Simulation summary

CaSbF$_5$ [C2/c, monoclinic], 121Sb Mössbauer effect
functional: r2SCAN
Sb isomer shift relative to InSb: -12.59 mm/s
e²qQ for Sb: -4.78 mm/s
EFG tensor eigenvalue V$_{zz}$ for Sb: 10.9 ×10²¹ V/m²
Sb quadrupolar asymmetry parameter η$_Q$: 0.60

Pt$_{14}$RhSb [Cmmm, orthorhombic], 121Sb Mössbauer effect
functional: r2SCAN
Sb isomer shift relative to InSb: 1.43 mm/s
e²qQ for Sb: 4.13 mm/s
EFG tensor eigenvalue V$_{zz}$ for Sb: -9.42 ×10²¹ V/m²
Sb quadrupolar asymmetry parameter η$_Q$: 0.71

NiMnSb$_2$ [P$\bar{3}$m1, trigonal], 121Sb Mössbauer effect
functional: r2SCAN
Sb isomer shift relative to InSb: 0.00 mm/s
e²qQ for Sb: -3.91 mm/s
EFG tensor eigenvalue V$_{zz}$ for Sb: 8.93 ×10²¹ V/m²
Sb quadrupolar asymmetry parameter η$_Q$: 0.00

Ag9Au2Sb [P4/mmm], 121Sb Mössbauer spectrum
functional: r2SCAN
Sb isomer shift relative to InSb: -1.46 mm/s
e²qQ for Sb: -3.51 mm/s
EFG tensor eigenvalue V$_{zz}$ for Sb: 8.00 ×10²¹ V/m²
Sb quadrupolar asymmetry parameter η$_Q$: 0.00